Calculated properties

Formula; Symmetry; Method; Remark; Result
amorphous Ni62Ti38; -; r²SCAN; a learned potential made the glass; "ρ 7.159 g/cc; average coordination number Z 12.3; average distance between bonded atoms 2.619 Å; energy of formation ΔE_f -0.319 eV/atom"
orthorhombic CsK2I2Br; No. 65; r²SCAN; -; "mass density 3.149 g/cc; average distance from each atom to its closest neighbor 3.451 Å; lattice constant a 7.319 Å; unit cell dimension b 21.45 Å; lattice parameter c 7.318 Å; average distance between Br and its 6 nearest neighbours 3.602 Å"